Within DFT (r2SCAN), monoclinic FeAs₄ (C2/m) is found to have a low-frequency dielectric constant of 25.5. ZrNb(PO4)3 (R3c) was studied in DFT (r2SCAN), where its low-frequency dielectric constant equals 10.6. tetragonal Ba₂BeN₂ (I4/mmm) was studied in DFT (LDA) (remark: doubtful), where its low-frequency dielectric constant equals 38.7. Within DFT (r2SCAN), Pr3WO6(BO3) (P63) is found to have a low-frequency dielectric constant of 14.6. hexagonal NaLuO₂ (P6₃/mmc) (under uniaxial strain of +2% in the [1-100] direction, other dimensions fixed) was studied in DFT (r2SCAN), where its low-frequency dielectric constant equals 14.7. luzonite-type InGa₃P₄ (P-43m) was studied in DFT (r2SCAN), where its low-frequency dielectric constant equals 11.9. Mg2Cd4SeS3Te2 (P1) was studied in DFT-PBEsol (remark: doubtful), where its low-frequency dielectric constant equals 9.6. Within DFT (r2SCAN), tetragonal YAgSe₂ (P-42₁m) is found to have a low-frequency dielectric constant of 17.1. Within DFT-PBEsol, cubic KTaF₆ (Fm-3m) is found to have a low-frequency dielectric constant of 3.5. Within r2SCANh, trigonal GaSiO₃ (P-31m) is found to have a low-frequency dielectric constant of 7.5. Within DFT (r2SCAN), monoclinic Cs₄HCl₂Br (P2/m) is found to have a low-frequency dielectric constant of 7.3. bixbyite In₂O₃ (biaxially strained by +2.4% in the (001) plane, cell otherwise fixed) was studied in DFT-PBEsol (remark: doubtful), where its low-frequency dielectric constant equals 12.8. Within DFT-PBEsol, triclinic MgGa₂Se₃Te (P1) (under uniaxial strain of +1.5% in the [010] direction, other dimensions fixed) is found to have a low-frequency dielectric constant of 10.4. trigonal GaAlPAs (P3m1) (+1.5% isotropic strain within the (0001) plane) was studied in DFT-PBEsol (remark: doubtful), where its low-frequency dielectric constant equals 13.0. pyrochlore Lu₂Hf₂O₇ (Fd-3m) was studied in r2SCAN+D3(BJ)-ATM, where its low-frequency dielectric constant equals 51.2. rhombohedral AuSiP (R3m) was studied in DFT (r2SCAN), where its low-frequency dielectric constant equals 12.6.